DFT results

1. W₂Ni₅Fe (I4/mmm, No. 139): MACE-MPA-0 (machine-learned potential) unit cell volume 191.0 Å³, number of atoms in the cell 16
2. BiRb₆As (P4/mmm, No. 123): PBE+D3 unit cell volume 341.4 Å³, number of formula units Z 1
3. La3SbO4Cl4 (Pmm2): HSE06 cell volume (12 atoms) 232.6 Å³
4. PdMn₂Cr (Fm3̄m, No. 225): r2SCAN (remark: doubtful) unit-cell volume 249.1 Å³, number of formula units Z 4, volume per atom 15.57 Å³